Simulation summary

In-Cu-Bi compound InCu2Bi (Pmmn) by PBEsol => calculated band gap E_g 0.0 eV
rubidium terbium bismuth selenide (Rb2TbBiSe4) (P2/m) by HSE06 (remark: 4f levels left out) => calculated band gap E_g 2.4 eV
AgAs2InO7 (C2/c) by HSE06 => calculated band gap E_g 2.8 eV
Ba-Au-Sn compound BaAu4Sn (C2/m) by HSE06 => calculated band gap E_g 0.0 eV
ordered In0.5Al0.5Cl3 (C2), +0.5% strain applied along the [100] axis by DD-PBE0 => calculated band gap E_g 6.6 eV
francium iron selenide (FrFeSe2) (C2/c) by HSE06 => calculated band gap E_g 2.2 eV
sodium calcium zirconium nitride (Na8Ca2Zr26N39) (P1) by r2SCAN => calculated band gap E_g 0.0 eV
lanthanum nickel oxide (LaNiO4) (P-1), -2% strain applied along the [001] axis by HISS (remark: doubtful) => calculated band gap E_g 3.2 eV